Calculated properties

Formula & Symmetry & Case & Theory & Remark & Result \\
\hline
Hf3Zr3GaSb2 & #189 & - & r2SCAN & - & bulk modulus K 123 GPa \\
WMo3Se4Te4 & Pmm2 & neutral Se-on-Te antisite (next to 1 Mo and 2 W), 24-atom cell & DD-RSH-CAM & - & calculated maximum gap around the Fermi energy 1.194 eV; calculated electronic gap between occupied and empty levels 1.194 eV \\
AgNi2VS4 & #111 & at 300 kelvin & r2SCAN & - & force from third-order IFCs as % of that from second-order IFCs at classical thermal displacements 21; percent of heat-carrying phonon scattering due to four-phonon processes 24; tunnelling contribution as a percentage of thermal conductivity 5 \\
Y3Mg2Ir2PdZn(011) slab & #38 & half a plane of Mg termination above YMgPd and, on the other side, half a plane of Mg termination above Ir & r2SCAN & - & averaged surface energy E_surf 1.25 J/m2; mean direction-averaged surface stress (tensile positive) 0.8 N/m \\
MnAl2I8 & #12 & - & r2SCAN+U+rVV10 & - & magnetic moment per atom 0.00 Bohr magnetons per atom \\
V6FeRu & #65 & - & r2SCAN & - & optical reflectivity R at 450 nm 56 %; optical reflectivity R at 550 nm 62 %; optical reflectivity R at 633 nm 64 %; optical reflectivity R at 650 nm 65 % \\
Ca2Ga5Ge & #63 & - & r2SCAN & - & Im ε_inter at ħω = 3 eV 20; Im ε_inter at ħω = 5 eV 5.6 \\
C10H4Br4N2 & Cc & at 4 GPa & r2SCAN+D3(BJ) & - & calculated direct gap E_g,dir 3.223 eV \\
AgAlSiS4 & #82 & - & r2SCAN & signs depend on the cell's orientation & piezoelectric matrix element d14 (strain-charge form) -6.0 pC/N; piezoelectric matrix element d15 (strain-charge form) -5.2 pC/N; piezoelectric matrix element d31 (strain-charge form) 0.0 pC/N; piezoelectric matrix element d36 (strain-charge form) -9.0 pC/N \\
H2CdO2 & Cm & Ag substituting for Cd, 1 in 6 & LDA & - & total magnetization of the cell 1 μB; largest atomic spin magnetic moment 0.403 μB \\
KLa5S8 & #82 & - & r2SCAN & - & average volume per atom 24.5 A^3/atom \\
Ca3Pd2Au2Ge4 & #71 & - & r2SCAN & - & Im ε_inter at ħω = 3 eV 7.4; Im ε_inter at ħω = 5 eV 7.4 \\
D022 VPd3 & - & - & r2SCAN & - & F_vib(50 K) 28 meV per atom; F_vib(100 K) 24 meV per atom; F_vib(298 K) -27 meV per atom; F_vib(600 K) -166 meV per atom; F_vib(1000 K) -409 meV per atom \\
Tb2Mn3Si5 & P4/mnc & - & r2SCAN & - & μ_net without 4f moments 1.77 μB per formula unit; magnetization excluding 4f moments 0.13 T; Fermi-level spin polarization in percent (4f moments excluded) 11 \\
In2Ga2PSb3 & #156 & neutral In on the Ga site (next to 1 P and 3 Sb), supercell of 32 atoms & HSE06 & - & calculated electronic gap between occupied and empty levels 0.085 eV \\
InS & C2/m & at 300 K & r2SCAN+rVV10 & - & median MFP of heat-carrying phonons 38 nm; median phonon group velocity (heat-carrying modes) 2.2 km/s; median τ of heat-carrying phonons 16 ps \\
IrPtSn2 & #164 & - & r2SCAN & - & N_5d(E_F) of Ir in states/(eV·Ir atom) 0.42; N_5d(E_F) of Pt in states/(eV·Pt atom) 0.20; N_5s(E_F) of Sn in states/(eV·Sn atom) 0.055; N_5p(E_F) of Sn in states/(eV·Sn atom) 0.32 \\
iron(III) arsenate (FeAsO4) & #74 & - & r2SCAN+U & - & Fe phonon band center 244 cm^-1; As phonon band center 324 cm^-1; O phonon band center 467 cm^-1 \\
MoIr6Rh & #187 & neutral B interstitial, supercell of 24 atoms & TM & - & mean density of states in a window of roughly ±0.4 eV centred on E_F 0.980 states/eV per atom \\
IrGe2 & #12 & - & r2SCAN & - & average volume per atom 16.4 A^3/atom \\
Zr3Zn3Al2 & #63 & - & r2SCAN & - & electric field gradient V_zz at Al 1.48 ×10²¹ V/m²; electric field gradient asymmetry η at the aluminum nucleus 0.78; magnitude of the Al quadrupole coupling constant 5.26 MHz; highest Al NQR frequency 1.44 MHz \\
B2 TiRu & #221 & - & revTPSS & - & mean density of states in a window of roughly ±0.2 eV centred on E_F 0.254 states/eV per atom; mean magnitude of the group velocity on the Fermi surface 6.868 10⁵ m/s \\
MgMnGe2O6 & #15 & - & r2SCAN+U & - & r.m.s. amplitude of vibration of magnesium parallel to the a axis at 298 K 0.087 Å; rms displacement of Mg along the b axis at 298 K 0.082 Å; 298 K rms displacement ⟨u_c²⟩^(1/2) of magnesium atoms 0.073 Å; r.m.s. amplitude of vibration of manganese parallel to the a axis at 298 K 0.085 Å; rms displacement of Mn along the b axis at 298 K 0.073 Å; 298 K rms displacement ⟨u_c²⟩^(1/2) of manganese atoms 0.074 Å \\
NiAuBi2(10-10) slab & #164 & nonmagnetic calculation & r2SCAN+rVV10 & - & work function Φ 4.27 eV \\